Calculated properties

Cs4Hg3Cd3Te6S2 in C2, no spin; r²SCAN; theoretical density 5.64 g/cm³; cohesive energy (E_coh) 2.28 eV atom⁻¹